Simulation summary

Interstitial H in CsDyS4 (space group P4/nbm) (in the growth that favours it most) was studied in r²SCAN+rVV10 with HSE06 band edges, where its E_form at the VBM (q = +1) equals 1.36 eV and its E_form at the VBM (q = -1) equals 2.04 eV.